Computed values

When VMnCoIr (space group Pmmm) is calculated with r²SCAN, the μ_V is 0.46 μ_B, the μ_Mn is 3.53 μ_B, the μ_Co is 1.68 μ_B and the μ_Ir is 0.24 μ_B.
We ran r2SCAN+U+rVV10 and HSE06 on CrH2P3O10·2H2O (space group P2/c) and found that its high-frequency dielectric constant is 2.49, its ionic permittivity is 3.13, its refractive index (RI) is 1.58, its birefringence Δn is 0.055, its optical reflectivity at photon energies below E_g is 0.050 and its electronic dipole polarizability is 17.8 Å³ per formula unit.
We ran HSE06 + SOC on HfZrTiNi2Pd2As4 (space group Pm) and found that its intrinsic charge-carrier density (n_i, 300 K) is 1.5e+20 cm^-3, its intrinsic charge-carrier density (n_i, 600 K) is 2.1e+20 cm^-3 and its intrinsic charge-carrier density (n_i, 900 K) is 3.3e+20 cm^-3.
When SrZn4Sn3 (space group P4/mmm) is calculated with r²SCAN, the λ_dip (reflectance) is 600 nm and the dip reflectivity R_dip is 53 %.
We ran HLE16 on HfO2 (space group Pca21) (uniaxial strain ε = -2.25% along [001]) and found that its electron effective mass is 1.61 mₑ.
We ran r²SCAN on Ca2WO5 (space group C2) and found that its DOS effective mass m_d* of the conduction band is 4.4 mₑ, its N_C (300 K) is 2.3e+20 cm^-3, its ΔE to next CB is 0.23 eV, its effective mass of a hole (m*_h) is 2.7 mₑ, its m_dh* is 4.4 mₑ and its valence-band effective DOS at 300 K is 2.3e+20 cm^-3.
We ran r2SCAN + SOC on Ga2(SO4)(TeO3)(OH)2 (space group P21/m) and found that its valence-band spin-splitting energy is 0.00 meV, its valence-band spin-splitting coefficient α is 0.00 eV Å, its spin-orbit-induced spin splitting in the conduction band is 0.00 meV and its linear spin-splitting coefficient of the conduction band is 0.00 eV Å.
We ran r²SCAN on Ti2NbZn6 (space group P6/mmm) and found that its maximum spin moment within an atomic sphere is 0.48 μ_B.
We ran HSE06 on SiGe (space group P-6m2) and found that its average volume per atom is 21 Å3/atom.
We ran PBEsol on Ta7NbN6 (space group C2/m) (remark: doubtful: the k-mesh, or the interpolation on it, may be too coarse) and found that its length of lattice vector a is 6.151 Å, its b is 8.554 Å and its c-axis lattice parameter is 6.170 Å.
We ran r²SCAN on ScCu2 (space group I4/mmm) (remark: metallic, and in good metals electrons carry most of the heat) and found that its κ_el at 300 K from the Wiedemann–Franz relation is 58 W m-1 K-1, its B/G ratio is 2.44, its longitudinal acoustic velocity is 5.21 km/s, its transverse sound velocity is 2.68 km/s, its average acoustic velocity is 3.00 km/s, its Debye characteristic temperature is 364 K and its minimum lattice thermal conductivity is 0.97 W m-1 K-1.
We ran r²SCAN on SrFeRhSi2 (space group I-4m2) and found that its average volume per atom is 18 Å3/atom.
When Cu2ZrO3 (space group P-1) is calculated with r²SCAN, the density ρ is 6.56 g/cm3, the formation energy ΔE_cp relative to the most competing phases is 68 meV atom⁻¹, the crystal binding energy relative to isolated atoms is 5.73 eV/atom and the Fermi-level density of states is 0.09 per eV per atom.
We ran r2SCAN+rVV10 with HSE06 band edges on a copper monovacancy in AgCuGa2Te2Se2 (space group C2) (Δμ at the growth limit of lowest defect ΔH_f) and found that its defect formation energy ΔH_D,q (q = 0, E_F = E_V) is 0.34 eV and its defect formation energy ΔH_D,q (q = -1, E_F = E_V) is 0.39 eV.
When MgRhZn (space group I4/mmm) is calculated with LDA, the density of electronic states g(E) within roughly 0.2 eV on either side of the Fermi level is 0.435 states/eV per atom.
We ran r²SCAN on Fe3B4 (space group Immm) and found that its rigidity modulus is 163 GPa, its tensile modulus is 405 GPa, its Poisson's coefficient ν is 0.24, its density ρ is 6.46 g/cm3, its incompressibility K is 261 GPa and its A_U is 0.20.
We ran r²SCAN on BaRuSi (space group P4/nmm) and found that its ε_2^inter(3 eV) is 4.9 and its ε_2^inter(5 eV) is 5.4.
We ran r²SCAN on RbRh(SeO4)2 (space group R-3) and found that its in-plane (ab) hole effective mass is 17 mₑ.
We ran r²SCAN on Ga5P3Te2S (space group Pmm2) (at 300 K) and found that its κ_L along a in a single 100 nm grain is 8.5 W m-1 K-1, its intragrain lattice thermal conductivity along b for a grain size of 100 nm is 4.8 W m-1 K-1 and its c-axis lattice thermal conductivity of a single 100 nm grain is 3.6 W m-1 K-1.
We ran SevenNet-l3i5 (machine-learned potential) on Ba2MgIn3 (space group Cm) (+0.75% biaxial strain in the (001) plane) and found that its lowest optical phonon frequency at Γ (imaginary shown as negative) is 45.78 cm^-1.
When ZrOsSi (space group Pnma) is calculated with r²SCAN, the ω_p is 0.94 eV, the Fermi-surface rms average of v_F is 2.21 ×10⁵ m/s, the ρλ is 144 ×10⁻¹⁶ Ω m², the min. plasma freq. is 0.79 eV, the maximum plasma frequency is 1.16 eV and the ρλ product along the best axis is 132 ×10⁻¹⁶ Ω m².
When neutral interstitial lithium in Sn4Ge3 (space group P1) (28-atom supercell, Ge-rich conditions) is calculated with BEEF-vdW (remark: doubtful: it includes the strain energy of another functional's geometry), the formation enthalpy is -0.1 eV.
We ran HSE06 on BaBeNpN3 (space group P-1) and found that its calculated direct gap E_g^dir is 2.15 eV.
When Zr2TiAl (space group P4/mmm) is calculated with r²SCAN (remark: metallic, and in good metals electrons carry most of the heat), the κ_el at 300 K from the Wiedemann–Franz relation is 13 W m-1 K-1, the B/G ratio is 2.03, the longitudinal acoustic velocity is 5.38 km/s, the transverse sound velocity is 2.94 km/s, the average acoustic velocity is 3.27 km/s, the Debye characteristic temperature is 361 K and the minimum lattice thermal conductivity is 0.86 W m-1 K-1.
Experiment gives Au on TiO2 a Schottky barrier for electrons of 0.95 eV (298 K, 35 nm sputtered Au, in air, barrier raised by adsorbed oxygen, current-voltage). We ran r2SCAN+rVV10 with HSE06 band edges on Au(111) on top of rutile-type TiO2(101) and found that its Schottky barrier Φ_n is 0.717 eV.
We ran r²SCAN on Hf4Te3Se3S2 (space group P3m1) and found that its magnetization M is 0.0 μB per atom.
We ran r2SCAN + SOC on electron transport in Cu2HgSiS4 (space group I-42m) (remark: The undoped crystal's own electrons and holes change the coefficient by 10 μV/K or more up to 10¹⁸ per cm³ at 900 K, and the second set's often at heavier doping and lower temperature too. Those values hang on the gap, and on giving electrons and holes the same relaxation time. r2SCAN usually makes a gap too narrow. HSE06 gives these bands a gap of 1.56 eV) and found that its thermoelectric power at 300 K and a carrier density of 1e+18 cm⁻³ is -285 μV K⁻¹, its thermoelectric power at 300 K and a carrier density of 1e+19 cm⁻³ is -118 μV K⁻¹ and its thermoelectric power at 300 K and a carrier density of 1e+20 cm⁻³ is -42 μV K⁻¹.
We ran r²SCAN on CaEu4F10 (space group Immm) and found that its magnetization M is 1.9 μB per atom.
When NiIr6Ga5 (space group Immm) is calculated with r²SCAN, the second-order elastic constant C11 is 379 GPa, the second-order elastic constant C12 is 208 GPa, the second-order elastic constant C13 is 158 GPa, the second-order elastic constant C22 is 343 GPa, the second-order elastic constant C23 is 204 GPa and the second-order elastic constant C33 is 386 GPa.
We ran r2SCAN+rVV10 on Ag2HgGeTeS3 (space group Cm) and found that its electric field gradient (EFG) V_zz at silver nuclei is 6.98 ×10²¹ V/m², its asymmetry parameter η of the Ag EFG tensor is 0.84 and its asymmetry parameter η of the Ge EFG tensor is 0.63.
We ran r2SCAN+rVV10 on Cs6HF5 (space group C2/m) and found that its cesium 5p occupation number per atom is 5.9, its Cs 5p-band center vs. VBM (occupied states) is -7.80 eV, its hydrogen 1s occupation number per atom is 1.6, its H 1s-band center vs. VBM (occupied states) is -0.04 eV, its fluorine 2p occupation number per atom is 5.8 and its F 2p-band center vs. VBM (occupied states) is -2.94 eV.
We ran r²SCAN on MgAg4 (space group I4/m) and found that its rigidity modulus is 29.7 GPa, its tensile modulus is 80.5 GPa, its Poisson's coefficient ν is 0.35, its density ρ is 8.69 g/cm3, its incompressibility K is 91.5 GPa and its A_U is 1.8.